{"formula": "SnPd2Cu", "sg": "Fm-3m", "xc": "HISS+SOC", "remark": "without LO-TO splitting", "highest Γ-point phonon frequency [cm^-1]": 181}
{"formula": "Rh2MnGe", "sg": "P4/mmm", "xc": "r²SCAN", "computed VBM–CBM gap [eV]": 0.00}
{"formula": "BaHfB2O6", "sg": "R-3c", "case": "p-type carriers", "xc": "HSE06 + SOC", "highest power factor normalised by the relaxation time at room temperature [×10¹⁰ W/(m K² s)]": 8.7, "highest power factor normalised by the relaxation time at 600 K [×10¹⁰ W/(m K² s)]": 19, "highest power factor normalised by the relaxation time at 900 K [×10¹⁰ W/(m K² s)]": 26}
{"formula": "Pt2RhSc", "sg": "P4/mmm", "case": "substitutional Ta impurity at the Sc site, 1-in-8 replacement", "xc": "PBEsol+SOC", "remark": "doubtful: it includes the strain energy of another functional's geometry", "substitution energy E_sub [eV]": 0.22}
{"formula": "Hf4GeSb7", "sg": "Pm", "xc": "r²SCAN", "volume [A^3/atom]": 23.1}
{"formula": "PdGe2O6", "sg": "P42/mnm", "xc": "HSE06", "computed VBM–CBM gap [eV]": 2.81}
{"formula": "NiPdScCd", "sg": "P42/mmc", "xc": "r²SCAN", "computed VBM–CBM gap [eV]": 0.00}
{"formula": "Y2GeI2", "sg": "R-3m", "xc": "r2SCAN+rVV10", "Vzz(I) [×10²¹ V/m²]": 1.17, "EFG asymmetry parameter η at the I site": 0.00, "I quadrupolar coupling constant CQ (absolute value) [MHz]": 19.5, "highest I NQR frequency [MHz]": 5.85}